Within r2SCAN+D3(BJ), Hf2SnS4Se2 (P3m1) (+0.75% biaxial strain in the (0001) plane) is found to have a computed band gap of 0.97 eV.

Within r2SCANh, Bi2O3 (C2/c) is found to have a computed band gap of 3.50 eV. Experiment gives Bi2O3 (α) a band gap of 2.85 eV (indirect).

Within DFT-HSE06, a (100)-cut slab of Y2HfGa2 (about 14 Å thick, orientation given in the ordered crystal's axes, with indium in place of the outermost gallium) is found to have a computed band gap of 0.00 eV.

K2InGaSn4 (Cc) was studied in DFT-HSE06, where its computed band gap equals 0.87 eV.